First-principles data

Q: What does GGA-PBEsol give for CSiTi (space group I-4m2, #119) (remark: without LO-TO splitting)?
A: The top zone-centre optical mode is 881 cm^-1.

Q: What does HSE06 defect energies with mass action give for WSe2 doped to 10^20.65 cm⁻³ with niobium and grown at 1100 °C with the anion chemical potential a fraction 0.5 of the way from the anion-poor to the anion-rich limit?
A: The log10 of the p-type carrier density in 1/cm³ is 20.65, the log10 of the solubility limit in cm⁻³ is 21.03 and the chemical-potential supersaturation is -0.260 eV.

Task: estimate the GGA-PBEsol result for RbNaMg2F6 (space group R3).
Answer: high-frequency relative permittivity 2.11, frequency of the lowest Γ-point optical mode 57 cm^-1, ω_max(Γ) with LO–TO splitting 541 cm^-1 and frequency ω for in-phase motion of sodium and its periodic copies 119 cm^-1

Task: estimate the r²SCAN result for Mo3P5 (space group P-6m2, #187).
Answer: magnetization M 0.00 μB per atom

Q: What does GGA-PBEsol give for Heusler TiNi2Ga (space group Fm-3m)?
A: The density of electronic states g(E) within roughly 0.2 eV on either side of the Fermi level is 0.831 states/eV per atom, the Fermi velocity averaged over the Fermi surface is 2.744 10⁵ m/s, the VRH shear modulus G is 58.68 GPa, the VRH Young's modulus is 159.3 GPa, the second-order elastic constant C11 is 219.0 GPa and the second-order elastic constant C12 is 169.5 GPa.

Task: estimate the r²SCAN result for ZrAlSn (space group P4/nmm).
Answer: formation energy -0.31 eV per atom

Task: estimate the r²SCAN result for As3Li2Mg3 (space group I-4m2, #119).
Answer: mean atomic volume 21.6 Å^3/atom

Task: estimate the r²SCAN result for CaF27Lu6Rb7 (space group Immm, #71) (remark: without LO-TO splitting).
Answer: top zone-centre optical mode 544 cm^-1

Q: What does r2SCAN+rVV10 give for HPbRbSn (space group P3m1, #156)?
A: The mean atomic volume is 30.4 Å^3/atom.

Task: estimate the r²SCAN result for Ge3Lu3Ni2 (space group Cmcm, #63).
Answer: magnetization M 0.00 μB per atom

Task: estimate the r2SCAN+U result for CsF6FeMn (space group Imma, #74).
Answer: mean atomic volume 16.6 Å^3/atom

Task: estimate the r2SCANh result for LaRhO3 (space group Pnma).
Answer: calculated bandgap 1.73 eV
Experimentally, it has a band gap of 1.6 eV (perovskite, approximate value).